r2SCAN+rVV10 shifted to the HSE06 gap gives C₈H₄ClN₂OTl (P2₁/c) a direct absorption edge (α = 1 μm⁻¹) of 3.58 eV, a theoretical E_onset − Eg of 0.03 eV, a direct absorption edge (α = 10 μm⁻¹) of 3.69 eV, an absorption coefficient at 589 nm from direct transitions of 0.00 per μm and a theoretical maximum power conversion efficiency of a 0.5 μm thick solar cell from direct absorption of 1.0 %.
r2SCAN+rVV10 gives chalcopyrite LiInTe2 (I-42d) a ΔEf of -0.75 eV atom⁻¹.
DFT-PBEsol gives AlInBaTe₄ (P4/nbm) a bulk modulus K of 23 GPa.
DFT-r2SCAN predicts that InAuTb (P6̄2m) has a reflection dip wavelength λ_dip of 500 nm and a dip reflectivity R_dip of 45 %.
HSE06 + SOC predicts that hole-type charge carriers in α-zirconium nitride iodide has an absolute Seebeck coefficient S(T = 300 K) at doping level N = 1e+18 cm⁻³ of 427 μV/K, an absolute Seebeck coefficient S(T = 300 K) at doping level N = 1e+19 cm⁻³ of 236 μV/K, an absolute Seebeck coefficient S(T = 300 K) at doping level N = 1e+20 cm⁻³ of 91 μV/K and an absolute Seebeck coefficient S(T = 300 K) at doping level N = 1e+21 cm⁻³ of 66 μV/K.
When SiO2 (amorphous) is measured, the mean surface energy is 0.259 J/m² (296 K, surface enthalpy, dried precipitated silica gel, heat of solution calorimetry). r2SCAN+rVV10 gives the (001) face of coesite (silicon(IV) oxide) (remark: may be polar) a γ_surf of 2.34 J/m².
DFT-r2SCAN gives Fe₁₄VGe (Cmmm) a Ge NQCC (absolute value) of 8.08 MHz and a highest nuclear quadrupole resonance frequency of germanium of 1.33 MHz.
DFT-HSE06 gives interstitial gold in Si₄₀N₄₀O₂₀ glass (at.%) (mean over sites) (remark: this method failed its lab check in oxides; a learned potential made the glass) a (+1/0) donor level above the valence band of 2.47 eV, a (+1/0) donor level below the conduction band of 2.21 eV, a (0/-1) acceptor level above the valence band of 2.23 eV, a (0/-1) acceptor level below the conduction band of 2.45 eV, a (+1/-1) transition level above the valence band of 2.35 eV and a (+1/-1) transition level below the conduction band of 2.33 eV.